With PBEsol, we obtain for rock-salt HfC in Fm-3m (+4.5% shear strain between [001] and [110]) a mean NN distance of 2.304 angstrom, a minimum distance from Hf to its nearest neighbors of 2.304 angstrom and a longest Hf bond length in the first coordination shell of 2.304 angstrom. Calculations on the (111) surface plane of strontiofluorite (strontium fluoride) (slab thickness = 10.1 Å) with PBE yield a mean NN distance of 2.522 angstrom, a film thickness measured between the outermost atomic centers of 8.408 angstrom and a separation of the closest pair of atoms of 2.518 angstrom. With PBEsol, we obtain for trigonal Ga₂PSb in No. 156 (in the unit cell of Ga₂PAs) a mean NN distance of 2.340 angstrom and a mean distance d_avg of the 4 nearest atoms from the Sb site of 2.491 angstrom. Calculations on cubic LaAu₂Sn (110) in No. 225 (slab thickness = 7.7 Å) with PBE yield a mean NN distance of 3.086 angstrom, a film thickness measured between the outermost atomic centers of 5.221 angstrom and a separation of the closest pair of atoms of 3.068 angstrom. With PBE, we obtain for tetragonal SrZrPd₄Ga₄ in No. 99 ((001)-plane biaxial strain: -4.5%, cell clamped out of plane) a mean NN distance of 2.561 angstrom, a minimum distance from Sr to its nearest neighbors of 3.079 angstrom and a longest Sr bond length in the first coordination shell of 3.447 angstrom. With PBEsol, we obtain for hexagonal NaSrSb in No. 189 (in the unit cell of NaSrAs) a mean NN distance of 3.067 angstrom and a mean distance d_avg of the 9 nearest atoms from the Sb site of 3.136 angstrom. With PBE+D3(BJ), we obtain for a nanosheet of monoclinic MoTe₂ (molybdenum ditelluride) in No. 11 (3L) a mean NN distance of 2.724 angstrom, a height difference Δz between the highest and lowest atoms of 17.36 angstrom and a mean interlayer distance of 6.632 angstrom. Calculations on hexagonal BaAgSb in No. 194 (in the unit cell of BaAgBi) with PBEsol yield a mean NN distance of 3.109 angstrom and a mean distance d_avg of the 3 nearest atoms from the Sb site of 2.841 angstrom.